Calculations on GdInTeSe (space group R3m) with r2SCAN+rVV10 yield a distance to the convex hull of 71 meV/atom, an atomisation energy per atom of 4.32 eV per atom, a mass per unit volume of 6.38 g cm⁻³ and a formation energy E_f calculated with spin–orbit coupling (SOC) of -1.279 eV per atom.
Calculations on cubic perovskite NdAlO3 (space group Pm-3m) with DFT-r2SCAN (remark: 4f levels left out) yield a theoretical minimum direct energy gap of 3.81 eV.
With optB88-vdW, we obtain for PtCd5 (space group P-62m) a DOS within ~0.2 eV of E_F of 0.288 states/eV per atom.
With r2SCAN+rVV10, we obtain for CsK2AcI6 (space group R3) a first-neighbor distance r(Ac–I) of 3.28 Å, a first-neighbor distance r(K–I) of 3.42 Å and a first-neighbor distance r(Cs–I) of 3.73 Å.
With r2SCAN shifted to the HSE06 gap, we obtain for YSc2NpO8 (space group Cmmm) a theoretical energy difference ΔE (absorption onset minus band gap) of 0.10 eV, a threshold energy for direct absorption of 10 per micrometer of 3.61 eV, an absorption coefficient at 589 nm from direct transitions of 0.00 per μm and a theoretical maximum power conversion efficiency of a 0.5 μm thick solar cell from direct absorption of 7.0 %.
Calculations on p-type carriers in weberite-type Na2ZnAlF7 with r2SCAN+SOC yield a Seebeck coefficient α for a doping density of 1e+18/cm³ at 300 K of 668 μV/K, a Seebeck coefficient α for a doping density of 1e+19/cm³ at 300 K of 470 μV/K, a Seebeck coefficient α for a doping density of 1e+20/cm³ at 300 K of 276 μV/K and a Seebeck coefficient α for a doping density of 1e+21/cm³ at 300 K of 107 μV/K.
With r2SCAN+rVV10, we obtain for Cd3AsI2Cl (space group Pm) a distance to the convex hull of 38 meV/atom, an atomisation energy per atom of 2.24 eV per atom, a mass per unit volume of 5.08 g cm⁻³ and a formation energy E_f calculated with spin–orbit coupling (SOC) of -0.625 eV per atom.
Calculations on Cd3Zn2Te5 (space group Cm) (+1.6% (100) biaxial strain) with DFT-r2SCAN yield a volume per atom of 33.0 Å³/atom.
With r2SCAN with HSE06 band edges, we obtain for a substitutional Sb impurity at the Ge site in HfGe2O6 (space group C2/c) a zero-phonon energy for hole capture at a centre of charge -1 of 3.63 eV, a Franck–Condon shift for hole capture at charge -1 of 1.38 eV, a mean phonon energy E_ph for capture of a hole by the -1 charge state of 58 meV, a HR factor S, lower limit (h⁺ capture, charge state -1) of 23.6 and a free-to-bound emission peak (radiative hole capture, initial q = -1) of 2.25 eV.
With DFT-r2SCAN, we obtain for TiAl3-type Pd3In (space group I4/mmm) a room-temperature resistivity of 4.4 μΩ cm.
Calculations on K3Sr3Zn (space group Imm2) with DFT-r2SCAN yield a net magnetization of 0.00 μB per atom.
Calculations on tusionite (MnSn(BO3)2) with r2SCAN+U (remark: without LO-TO splitting) yield a highest optical phonon frequency at Γ of 1239 cm^-1.